Calculated properties

Compound  Symmetry  Functional  50 K vibrational entropy [J/(mol K)]  100 K vibrational entropy [J/(mol K)]  200 K vibrational entropy [J/(mol K)]  298 K vibrational entropy [J/(mol K)]  600 K vibrational entropy [J/(mol K)]  1000 K vibrational entropy [J/(mol K)]
AsFO4Zr  C2/m  DFT (r2SCAN)  7.0  30.8  85.4  132.3  233.8  317.1
BN3Sr3  P4/mmm  DFT (r2SCAN)  14.7  53.9  124.6  177.1  282.1  366.1
BaTiSi3O9  P-6c2  DFT (r2SCAN)  18  60  151  231  420  582
Sc2Te3  R-3  r2SCAN+rVV10  27.5  76.5  148.5  195.5  280.5  344.0
C4H12O14P2Zn  P-1  r2SCAN+rVV10  40  119  274  406  736  1049
AcClO  P4/nmm  DFT (r2SCAN)  10.5  32.4  68.7  94.2  143.7  181.2
wurtz-stannite Ag2CdGeS4  -  DFT (r2SCAN)  58.4  124.0  224.8  295.2  428.0  528.8
F6MnNaRb2  I4/mmm  r2SCAN+U  30  97  213  298  461  586